Q: What does PBEsol give for CsK2LiCl4 (No. 65) (remark: doubtful: the cell and its end members may not have kept one structure)?
A: The energy of mixing from CsK3Cl4 and CsLi3Cl4 in the Cmmm structure is -3.762 meV/atom.